{"formula": "tetragonal HfZrCB", "sg": "P4/mmm, No. 123", "xc": "GGA-PBEsol", "lowest ω_opt(Γ) (< 0 if imaginary) [1/cm]": 170.5, "direction-averaged CLTE at room temperature [10⁻⁶/K]": 5.849, "α_⊥c(300 K) [10⁻⁶/K]": 5.641, "α_c at room temperature [10⁻⁶/K]": 6.266, "average Grüneisen parameter at room temperature": 1.474, "C_p at room temperature [J/(mol K)]": 78.80}
{"formula": "hexagonal Pu5Pb4 intermetallic", "sg": "P6_3/mcm, No. 193", "xc": "r²SCAN", "energy above hull (E_hull) [meV per atom]": 0.0, "cohesive energy [eV atom⁻¹]": 3.53, "electronic DOS g(E_F) [per eV per atom]": 1.26, "bare Sommerfeld coefficient [mJ/(mol K²)]": 26.64, "mass density [g/cm^3]": 13.01, "formation energy with SOC [eV atom⁻¹]": -0.465}
{"formula": "orthorhombic tantalum vanadium selenide (TaV5Se4)", "sg": "Cmmm, No. 65", "xc": "PBEsol+DMFT", "electronic heat capacity coefficient [mJ/(mol K²)]": 18.68}
{"formula": "monoclinic strontium bismuth magnesium oxide (Sr2BiMgO6)", "sg": "P2_1/c, No. 14", "xc": "r²SCAN", "energy above hull (E_hull) [meV per atom]": 87, "cohesive energy [eV atom⁻¹]": 4.63, "electronic DOS g(E_F) [per eV per atom]": 0.59, "bare Sommerfeld coefficient [mJ/(mol K²)]": 14.0, "mass density [g/cm^3]": 6.17, "formation energy with SOC [eV atom⁻¹]": -2.119}